compound; space group; theory; computed band gap [eV]
GaSAt; #14; r2SCAN+rVV10; 1.85